Simulation summary

orthorhombic V5Mo (space group Cmmm) by r²SCAN → volume of the unit cell (Z = 2) 163.5 Å³
KLaNb2Se6 (space group P4/mmm) by SevenNet-l3i5 (machine-learned potential) → cell volume V (Z = 1) 269.7 Å³, volume per atom 26.97 Å³
monoclinic SiO2 (space group C2/c) by BKS (force field) (remark: doubtful: it relaxed to a cell whose proportions differ from the given one's by over 8%) → volume of the conventional unit cell 317.2 Å³, number of formula units Z 8, volume per atom 13.22 Å³
monoclinic Ba3Hg3Si2O8 (space group C2/m) by r2SCAN+rVV10 → unit cell volume 667.2 Å³, number of atoms in the cell 32